First-principles data

[r²SCAN] lithium hafnium titanium nitride (Li6HfTi2N6) (P-3, No. 147): average electron effective mass = 1.04 m0
[r2SCAN+rVV10] AlGe2Se (P-3m1, No. 164): average electron effective mass = 0.38 m0
[revPBE+D3(BJ)] ZnSiN2 (R3m): average electron effective mass = 0.24 m0
[r²SCAN] zinc-blende AlP, under biaxial strain of +0.5% in the (001) plane (remark: doubtful: the result may have an error that comes from the set-up or the analysis): average electron effective mass = 0.33 m0
[GGA-PBE] 3C-CSi, under uniaxial strain of -1% in the [001] direction (remark: doubtful: the result may have an error that comes from the set-up or the analysis): average electron effective mass = 0.30 m0 [measured: unstrained CSi (zincblende, F-43m): electron mass = 0.31 m_e]
[r²SCAN] antifluorite Na2Se (Fm-3m, No. 225): average electron effective mass = 0.26 m0
[GGA-PBEsol] indium scandium gallium oxide (InSc2GaO6) (R3, No. 146): average electron effective mass = 0.43 m0
[r²SCAN] delafossite CuInO2 (R-3m, No. 166): average electron effective mass = 0.51 m0